DFT results

formula & symmetry & system & theory & remark & result & experimental value \\
\hline
CsSrNbSe4 & P21/m & - & r²SCAN+rVV10 & - & field gradient Vzz (Cs) 3.64 ×10²¹ V/m²; field gradient's asymmetry (Cs) 0.52; quadrupole coupling size (Cs) 0.302 MHz; highest NQR line (Cs) 0.063 MHz; field gradient Vzz (Sr) 3.81 ×10²¹ V/m²; field gradient's asymmetry (Sr) 0.51 & - \\
W4B3 & C2/m & - & r2SCAN meta-GGA & - & resistivity times mean free path along worst axis 8.83 ×10⁻¹⁶ Ω m² & - \\
MoW6Al & P4/mmm & - & EAM (force field) & - & lowest optical phonon at the zone centre (negative if imaginary) 116.7 cm⁻¹ & - \\
YRh4Sn3 & R-3m & - & r2SCAN meta-GGA & - & mean Bader basin volume (Y) 14.2 Å³; mean Bader basin volume (Rh) 19.2 Å³; mean Bader basin volume (Sn) 17.3 Å³ & - \\
4H-SiC & - & - & DFT-LDA & - & calculated smallest direct gap 3.303 eV & SiC (3C, F-43m): smallest direct gap 5.8 eV (X5v-X1c critical point transition, assigned with band calculation, reflectivity) \\
In3P2As & Pmn21 & - & DFT (PBEsol) & - & lowest optical phonon at the zone centre (negative if imaginary) 42.99 cm⁻¹ & - \\
Hg3Zn5FeSe9 & P3 & far pair & r²SCAN+rVV10 & doubtful & interaction energy of the pair (negative for attraction) 0.103 eV & - \\
InGa2Al2P5 & I-4m2 & (001)-plane biaxial strain: -1.5% & HSE06 hybrid DFT & - & calculated band gap 2.05 eV & - \\
Ba2MgBi2 & Ibam & - & r²SCAN shifted to the HSE06 gap + spin-orbit coupling & - & calculated onset above band gap 0.38 eV; onset of direct absorption at 10 per μm 1.53 eV; direct absorption at 589 nm 26 per μm; efficiency of an ideal solar cell 0.5 μm thick by direct absorption 14.8 % & - \\
CsLi3Ca4Br12 & Im-3 & - & r²SCAN+rVV10 & - & energy above hull 36 meV/atom; cohesive energy 3.70 eV/atom; density 3.53 g/cm³ & - \\
C14 ScMn2 & P63/mmc & - & DFT (PBE) & - & spin moment of Mn 1.64 μB & - \\
Pd2Pt9In & P4/mmm & - & r2SCAN meta-GGA & - & field gradient Vzz (Pd) -1.62 ×10²¹ V/m²; field gradient's asymmetry (Pd) 0.00; quadrupole coupling size (Pd) 25.9 MHz; highest NQR line (Pd) 7.77 MHz; field gradient Vzz (In) -0.81 ×10²¹ V/m²; field gradient's asymmetry (In) 0.00 & - \\
Cs2Na2Mg4As3P & I4mm & - & SCAN+rVV10 & - & electron effective mass 0.19 electron masses & - \\
Sr2MgSbO6 & R-3 & - & r2SCAN meta-GGA & - & density 5.43 g/cm³ & - \\
In2Al2AsSb3 & Cm & substitutional Ge impurity at the As site (Ge_As) (next to 3 Al and 1 In), site fraction 1/6 & DFT (PBEsol) & - & calculated gap between filled and empty levels 0.000 eV & - \\
TiTa & P4/mmm & - & r2SCAN meta-GGA & - & mean Bader charge (Ti) 0.71 e; mean Bader charge (Ta) -0.71 e & - \\